intermetallic MgNiIr in Imma, no. 74 by r²SCAN (remark: the magnetic order is undecided) -> largest atomic moment 0.05 μB, magnetisation 0.02 T, size of the spin polarisation at Fermi level 0.00 %, lead of parallel spins over the best other order 0.0 meV per magnetic atom
yttrium copper titanium oxide (Y₇Cu₁₆TiO₃₂) in P1, no. 1 by r2SCAN+U (remark: the magnetic order is undecided) -> largest atomic moment 0.64 μB, magnetisation 0.02 T, lead of parallel spins over the best other order 0.0 meV per magnetic atom
titanium ruthenium oxide (Ti₂RuO₆) in P2₁/c, no. 14 by r²SCAN -> largest atomic moment 0.98 μB, magnetisation 0.00 T, lead of parallel spins over the best other order -171 meV per magnetic atom
barium iridium sulfide (Ba₂Ir₂S₅) in P3, no. 143 by r²SCAN -> largest atomic moment 0.12 μB, magnetisation 0.01 T, size of the spin polarisation at Fermi level 33 %, lead of parallel spins over the best other order 9 meV per magnetic atom
bismuth iron chromium oxide (Bi₂FeCrO₆) in P2₁, no. 4 by r2SCAN+U -> largest atomic moment 3.92 μB, magnetisation 0.00 T, lead of parallel spins over the best other order -57 meV per magnetic atom
copper titanium oxide (Cu₂TiO₅) in Cmcm, no. 63 by r²SCAN -> largest atomic moment 0.90 μB, magnetisation 0.00 T, lead of parallel spins over the best other order -101 meV per magnetic atom
Sr2GaOsO6 in R-3 by HSE -> largest atomic moment 1.32 μB, magnetisation 0.15 T, lead of parallel spins over the best other order -114.3 meV per magnetic atom
iron platinum selenide (Fe₇PtSe₁₆) in R3̄, no. 148 by r²SCAN (remark: the magnetic order is undecided) -> largest atomic moment 0.18 μB, magnetisation 0.03 T, size of the spin polarisation at Fermi level 37 %, lead of parallel spins over the best other order 2 meV per magnetic atom